Within r²SCAN+rVV10, orthorhombic Nd2Te5 in Cmcm (remark: 4f levels left out) is found to have a ΔE_hull of 1 meV atom⁻¹, a density of states at the Fermi energy of 0.16 per eV per atom, a bare electronic specific heat coefficient γ of 2.73 mJ/(mol K²), a mass density of 7.08 g/cm3 and a formation energy with SOC of -1.300 eV/atom.
rhombohedral La5Co19 in R-3m was studied in r2SCAN, where its ΔE_hull equals 88 meV atom⁻¹, its cohesion energy equals 4.50 eV/atom, its density of states at the Fermi energy equals 1.00 per eV per atom, its bare electronic specific heat coefficient γ equals 56.6 mJ/(mol K²) and its mass density equals 8.24 g/cm3.